First-principles data

monoclinic Sr₂ScTaS₆ [P2₁/c], p-type transport / r2SCAN + spin-orbit coupling (remark: The undoped crystal's own electrons and holes change the coefficient by 10 μV/K or more up to 10¹⁸ per cm³ at 900 K, and the second set's often at heavier doping and lower temperature too. Those values hang on the gap, and on giving electrons and holes the same relaxation time. r2SCAN usually makes a gap too narrow. HSE06 gives these bands a gap of 1.62 eV) / S (600 K, doping 1e+18 cm⁻³) 600 uV/K / S (600 K, doping 1e+19 cm⁻³) 404 uV/K / S (600 K, doping 1e+20 cm⁻³) 224 uV/K / S (600 K, doping 1e+21 cm⁻³) 106 uV/K